Computed values

When Th$_5$AuSiAs$_3$ in Imm2 is calculated with r²SCAN+rVV10, the unit-cell volume (Z = 2) is 545.6 Å³.